First-principles data

SrRuO3(010) (Pnma)/VRh3(100) (Pm-3m) interface by r²SCAN+rVV10 → ideal work of separation (W_sep) 4.76 J/m², shortest interfacial contact distance 1.82 angstrom, contact potential difference Φ(film) − Φ(substrate) 0.0458 eV